DFT results

At the r²SCAN level, Cu2Ga2SeS3 in C2, #5 shows an effective e_33 along the optimum direction of 0.10 C m⁻², a highest longitudinal piezoelectric charge constant d of 0.8 pC/N, a maximum shear piezoelectric coefficient d of 1.3 pC/N, a magnitude of the hydrostatic piezoelectric strain constant of 0.6 pC/N, a maximum g_33 over all directions of 9.3 mV m/N and a max. coupling kt² of 0.1 %.
At the Boltzmann equation in PET-MAD, on a structure that the potential relaxed and DFT didn't level, CaCu2O4 in I41/a, #88 (temperature: 300) shows a directionally averaged lattice contribution to the thermal conductivity at room temperature (MLFF + BTE) of 13.79 W/m-K, a κ_L along the highest-κ_L direction (BTE, MLIP, 300 K) of 15.51 W/m-K, a lattice thermal conductivity along the least conductive direction at room temperature (BTE, machine-learned potential) of 12.93 W/m-K, a ratio of maximum to minimum directional lattice thermal conductivity at room temperature from the Boltzmann transport equation with a machine learning interatomic potential of 1.20, an average lattice thermal conductivity without isotope scattering at room temperature from the Boltzmann transport equation with a machine-learned interatomic potential of 13.95 W/m-K and a MLIP-predicted mean relative line width of the phonon modes at room temperature from the Peierls-Boltzmann equation of 1.12 %.
At the GGA-PBEsol level, TaO (tantalum monoxide) in Pm-3m, #221 shows a bulk modulus K of 285 GPa.
At the r²SCAN level, KAuC in Cmcm shows a DOS(E_F) of 0.10 per eV per atom.
According to r²SCAN, NaB12CP in Ima2, #46 has a hole eff. mass (a direction) of 0.71 m₀, a b-axis hole effective mass of 0.81 m₀ and a hole effective mass along the c axis of 0.83 m₀.
According to GGA-PBEsol, Ru2RhNi in P2/m, #10 has a lowest ω_opt(Γ) (< 0 if imaginary) of 105.7 cm^-1, a λ_e-ph of 0.550 and a conduction-electron mean free path at room temperature of 4.158 nm.
At the r2SCAN+rVV10 with HSE06 band edges level, the hydrogen interstitial (H_{i}) in SrMg2Bi2 in P-3m1, #164 (Δμ at the growth limit of lowest defect ΔH_f) shows a defect formation energy ΔH_D,q (q = +1, E_F = E_V) of 1.53 eV and a defect formation energy ΔH_D,q (q = -1, E_F = E_V) of 1.92 eV.
According to r²SCAN, CsRbAg6TeS3 in Cm, #8 has a speed of sound (shear waves, polycrystal) of 1.173 km/s and a θ_D from elastic constants of 122.6 K.
At the GGA-PBEsol level, Ni2In2SnSb in P-4m2, #115 (in the Au2In2SnSb lattice) shows an electron-phonon resistivity at 300 K of 47.8 μΩ·cm.
According to r²SCAN, tetragonal zirconium dioxide (+4.5% shear, axes [100] and [001]) has an average nearest-neighbor distance of 2.071 Å, a distance from oxygen to the closest atom in its first coordination shell of 2.068 Å and a maximum distance from O to its first-shell neighbors of 2.081 Å.
According to r²SCAN, Sr2AuZn4Ge3 in P-4m2, #115 has a D(E_F) with spin-orbit interaction of 0.28 per eV per atom.
According to r²SCAN, Ga2AlNAs2 in P3m1, #156 has a lowest ω_opt(Γ) (< 0 if imaginary) of 63.69 cm^-1.
At the GGA-PBEsol level, Fe2CoAlC in P4/mmm, #123 (pressure: 3 GPa) shows a magnetization M of 0.34 μB/atom.
According to HSE06 + SOC, hole transport in BaSrTa2O7 in Immm, #71 has a peak thermoelectric power factor per relaxation time at room temperature of 9.3 ×10¹⁰ W/(m K² s), a peak thermoelectric power factor per relaxation time at 600 K of 17 ×10¹⁰ W/(m K² s) and a peak thermoelectric power factor per relaxation time at 900 K of 25 ×10¹⁰ W/(m K² s).
According to r²SCAN, a-SiO2-B2O3-CaO (molar ratio 56.4:22.7:20.9) (remark: a learned potential made the glass) has a static dielectric constant of 5.524.
At the HSE level, a copper vacancy (V_{Cu}) in Cu6Hg3As4S12 in R3, #146 (Wyckoff site 9b, x = 0.03, y = 0.6, z = 0) shows a transition level ε(0/-1) measured from the VBM of 0.04 eV and a transition level ε(0/-1) measured down from the CBM of 1.21 eV.